rhombohedral Li$_{5}$NCl$_{2}$ in R-3m, #166, CB electrons / HSE06 with spin–orbit coupling / maximum power factor per unit relaxation time (PF/τ) at 300 K 10 ×10¹⁰ W/(m K² s) / maximum power factor per unit relaxation time (PF/τ) at 600 K 31 ×10¹⁰ W/(m K² s) / maximum power factor per unit relaxation time (PF/τ) at 900 K 55 ×10¹⁰ W/(m K² s)